Computed values

According to PBEsol, Pd2Cu2Sn in I4mm, No. 107 (cell parameters taken from Au2Cu2Sn) has a frequency of the lowest Γ-point optical mode (negative values denote imaginary frequencies) of 63.82 cm⁻¹. According to r²SCAN+rVV10, BaSrNiRh in R3m, No. 160 has a single-layer strain on separation from the parent crystal of 0.5 %, a repeat distance per layer in the bulk of 8.15 angstrom and a closest atomic contact between neighboring layers of 4.83 angstrom.